When LaTcSiN (space group P4/nmm) is calculated with DFT (r2SCAN), the conventional cell volume (Z = 2) is 133.8 Å³. When Y3Ga5O12 (space group Ia-3d) is calculated with B3LYP, the cell volume V (160 atoms) is 1899 Å³. We ran GFN1-xTB (tight binding) on rhombohedral Pb4STe3 (space group R-3m) and found that its unit-cell volume (hexagonal axes) is 1352 Å³, its number of formula units Z is 6 and its volume per atom is 28.17 Å³. When monoclinic AlInGa2Sb3As (space group Cm) is calculated with DFT-PBEsol, the unit cell volume is 455.5 Å³, the number of atoms in the cell is 16 and the volume per atom is 28.47 Å³. We ran MEAM (force field) on rhombohedral CoNi (space group R-3m) and found that its cell volume V (hexagonal axes) is 65.99 Å³, its number of atoms in the cell is 6 and its volume per atom is 11.00 Å³. When orthorhombic Ti4Ta2HfVSi8 (space group Cmmm) is calculated with vdW-DF, the unit cell volume (32 atoms) is 509.5 Å³. When Mn6Rh5Pt5Zn4 (space group P4/m) is calculated with DFT-PBE, the unit cell volume (20 atoms) is 283.2 Å³ and the volume per atom is 14.16 Å³. When monoclinic InNp2Cl8 (space group C2/m) is calculated with r²SCAN+rVV10, the cell volume is 553.7 Å³, the number of atoms in the cell is 22 and the volume per atom is 25.17 Å³. When cubic NbCoRuZn (space group F-43m) is calculated with DFT (r2SCAN), the unit cell volume (16 atoms) is 219.5 Å³. We ran PET-OMat-S+D3(BJ) (machine-learned potential) on ZnAg2SiTe4 (space group I-42m) and found that its unit cell volume is 469.7 Å³ and its number of atoms in the cell is 16. When monoclinic CsAlSe3 (space group Cc) is calculated with DFT (r2SCAN), the volume of the unit cell (20 atoms) is 678.5 Å³. We ran DFT-PBE on tetragonal La2ScGaO6 (space group P4/mmm) and found that its unit cell volume is 127.5 Å³, its number of formula units Z is 1 and its volume per atom is 12.75 Å³. When cubic NbFe3 (space group Pm-3m) is calculated with MS-B86bl, the cell volume V is 48.75 Å³, the number of formula units Z is 1 and the volume per atom is 12.19 Å³. When trigonal Ho3Cu2Ga4 (space group P3m1) is calculated with DFT (r2SCAN), the cell volume V (18 atoms) is 347.4 Å³ and the volume per atom is 19.30 Å³. We ran DFT-PBEsol on rhombohedral Ti2ZnAl3 (space group R-3m) and found that its cell volume V (hexagonal axes) is 275.1 Å³ and its number of formula units Z is 3. We ran HSE06+D3 on Rb2GeS3 (space group C2/m) and found that its unit-cell volume (Z = 4) is 696.2 Å³ and its volume per atom is 29.01 Å³. We ran PET-MAD-S 1.6+D3(BJ) (machine-learned potential) on trigonal InGaAlSb3 (space group P3m1) and found that its unit cell volume is 183.5 Å³, its number of atoms in the cell is 6 and its volume per atom is 30.59 Å³. When tetragonal Rh2Co3 (space group I4/mmm) is calculated with PET-OMat-S (machine-learned potential), the volume of the unit cell (Z = 2) is 122.6 Å³. When MgSb2 (space group P21/m) is calculated with DFT-PBE, the unit-cell volume (6 atoms) is 167.9 Å³. When tetragonal NaKS (space group P4/nmm) is calculated with PET-OMAD-S (machine-learned potential), the unit cell volume (Z = 2) is 162.1 Å³. When tetragonal Sc2PdSi2 (space group P4/mbm) is calculated with DFT-PBEsol, the unit-cell volume (Z = 2) is 165.4 Å³. We ran TM on cubic PtFe2 (space group Fm-3m) and found that its volume of the conventional unit cell is 192.3 Å³ and its number of formula units Z is 4. When NaAg3Cl3Br (space group P4/mmm) is calculated with DFT-PBEsol, the volume of the conventional unit cell is 170.0 Å³ and the number of formula units Z is 1. When monoclinic K2Tl2Al3F13 (space group P2/m) is calculated with r²SCAN+rVV10, the volume of the unit cell (20 atoms) is 300.0 Å³.